Within r²SCAN, Be3Pd2Rh (P4/mmm) is found to have an imaginary part of the interband dielectric function at 0.5 eV of 17, an imaginary part of the interband dielectric function at 0.75 eV of 14, an imaginary part of the interband dielectric function at 1 eV of 17, an imaginary part of the interband dielectric function at 1.25 eV of 21, an imaginary part of the interband dielectric function at 1.5 eV of 26 and an imaginary part of the interband dielectric function at 2 eV of 19.